Simulation summary

LiIr (Pm-3m, no. 221)
functional: PBE
formation energy from the elements: 0.17 eV atom⁻¹

beryllium tungstate (BeWO4) (F-43m, no. 216)
functional: LDA
formation energy from the elements: -2.61 eV atom⁻¹

LiMn2F6 (C2/c)
functional: r2SCAN
formation energy from the elements: -2.95 eV atom⁻¹

CsTlSnTe3 (Cmcm, no. 63)
functional: PBE
formation energy from the elements: -0.46 eV atom⁻¹